| Crystal | Space group | System | Theory | Remark | Result |
|---|---|---|---|---|---|
| SrCa$_3$GeSi$_3$ | Pmm2, #25 | - | r2SCAN | - | states at the Fermi level per eV per atom of its element (Sr 4d) 0.47; states at the Fermi level per eV per atom of its element (Ca 3d) 0.38; states at the Fermi level per eV per atom of its element (Ge 4s) 0.028; states at the Fermi level per eV per atom of its element (Ge 4p) 0.17; states at the Fermi level per eV per atom of its element (Si 3p) 0.19 |
| BaAgSeF | P4/nmm, #129 | - | r2SCAN | - | mean linear thermal expansion at 300 K 21.0 ppm/K; mean Gruneisen parameter at 300 K 1.84; thermal pressure at 300 K 3.2 MPa/K; zero point swelling 0.54 % of volume; volume at 300 K 22.95 Å³/atom; density at 300 K 6.21 g/cm³ |
| Rb$_2$KPuF$_6$ | P2$_1$/c, #14 | - | r2SCAN+U | - | electrons per atom (filled shells, Rb 4p) 6.0; band centre from the valence band top (filled shells, Rb 4p) -11.24 eV; electrons per atom (filled shells, K 3p) 6.0; band centre from the valence band top (filled shells, K 3p) -13.40 eV; electrons per atom (filled shells, Pu 6d) 1.0; band centre from the valence band top (filled shells, Pu 6d) -5.51 eV |
| CuAlGeTe$_4$ | I$\bar{4}$, #82 | - | r2SCAN with spin–orbit coupling | The undoped crystal's own electrons and holes change the coefficient by 10 μV/K or more up to 10¹⁸ per cm³ at 300 K, up to 10¹⁹ at 600 K and up to 10²⁰ at 900 K, and the second set's often at heavier doping and lower temperature too. Those values hang on the gap, and on giving electrons and holes the same relaxation time. r2SCAN usually makes a gap too narrow. HSE06 gives these bands a gap of 0.56 eV | undoped Seebeck coefficient (300 K) 28 μV/K; undoped Seebeck coefficient (600 K) 10 μV/K; undoped Seebeck coefficient (900 K) 20 μV/K |
| InSnI$_3$ | Cmcm, #63 | Br$_\text{I}$ (site 2 of 2), substituted fraction x = 1/18 | LDA | - | calculated widest gap near the Fermi level 1.488 eV; calculated gap between filled and empty levels 1.488 eV |
| Cu$_2$CoGeSe$_4$ | Pmn2$_1$, #31 | - | r2SCAN | - | distance to the next valence band of its spin 0.10 eV |
| Ruddlesden–Popper Ba$_3$Sn$_2$O$_7$(001) surface | - | - | r2SCAN | - | surface energy 0.54 J/m² |
| Ga$_3$Al$_2$N$_2$P$_3$ | I$\bar{4}$m2, #119 | - | r2SCAN+D3(BJ) | - | hole mass (harmonic mean over directions) 0.284 m_e |